Simulation summary

## HfO$_8$Si$_2$Th (space group I$\bar{4}$m2)
r²SCAN results
unit-cell volume: 290.9 Å³
number of formula units Z: 2

## BaGe (space group Cmcm)
r²SCAN results
cell volume V (Z = 4): 264.8 Å³